First-principles data

Q: What does r²SCAN + spin-orbit coupling give for K4ZnO3 (P-1)?
A: The SOC-induced valence-band spin splitting is 0.00 meV, the valence-band spin-splitting coefficient α is 0.00 eV Å, the spin-orbit-induced spin splitting in the conduction band is 0.00 meV and the spin-splitting parameter α of the conduction band is 0.00 eV Å.

Task: estimate the r²SCAN + spin-orbit coupling result for KC2O4N5·2H2O (P1).
Answer: SOC-induced valence-band spin splitting 0.00 meV and spin-orbit-induced spin splitting in the conduction band 1 meV

Q: What does r²SCAN + spin-orbit coupling give for K2MoO3(C2O4)·H2O (P21/c)?
A: The SOC-induced valence-band spin splitting is 0.00 meV, the valence-band spin-splitting coefficient α is 0.00 eV Å, the spin-orbit-induced spin splitting in the conduction band is 0.00 meV and the spin-splitting parameter α of the conduction band is 0.00 eV Å.

Q: What does r²SCAN + spin-orbit coupling give for PbPtCl6 (R-3m)?
A: The SOC-induced valence-band spin splitting is 0.00 meV, the valence-band spin-splitting coefficient α is 0.00 eV Å, the spin-orbit-induced spin splitting in the conduction band is 0.00 meV and the spin-splitting parameter α of the conduction band is 0.00 eV Å.